Computed values

r2SCAN run on V3Se4 [No. 12] finished: bulk modulus B = 72 GPa
r2SCAN run on FeGa2Ge [No. 102] finished: bulk modulus B = 115 GPa
r2SCAN run on LaYGaSi [Amm2] finished: bulk modulus B = 69 GPa
r²SCAN+rVV10 run on Zr4Al2S [No. 38] finished: bulk modulus B = 115 GPa
SevenNet-l3i5 (machine-learned potential) run on TaRh [No. 51] finished: bulk modulus B = 237 GPa
MACE-MPA-0 (machine-learned potential) run on Na2TaBiS6 [No. 148] finished: bulk modulus B = 34 GPa
r2SCAN run on Sc2TiCu [No. 123] finished: bulk modulus B = 76 GPa
r²SCAN+rVV10 run on YbMg2Sb2 [P-3m1] finished: bulk modulus B = 47 GPa
r2SCAN run on LaMnPt2 [No. 166] finished: bulk modulus B = 104 GPa
r²SCAN+rVV10 run on CuC3H6S3I [No. 2] finished: bulk modulus B = 14 GPa
r2SCAN run on Gd3Ni [Pnma] finished: bulk modulus B = 45 GPa
r²SCAN+rVV10 run on monoclinic As2Se3 [No. 14] finished: bulk modulus B = 20 GPa [measured: As2Se3 (amorphous): bulk modulus = 14.37 GPa (298 K, adiabatic)]
r2SCAN run on TbCoSi [No. 62] finished: bulk modulus B = 94 GPa
r²SCAN+U run on Ba2YCrO6 [Fm-3m] finished: bulk modulus B = 150 GPa
r2SCAN run on CuCN2 [No. 63] finished: bulk modulus B = 56 GPa
r²SCAN+U run on Ba2Mn(AsO4)2 [No. 14] finished: bulk modulus B = 61 GPa